crystal; system; theory; remark; energy relative to the lonsdaleite structure [meV/atom]
4H-Ge; initialized in the P63/mmc phase; r2SCAN meta-GGA; doubtful: it includes the strain energy of another functional's geometry; -8.56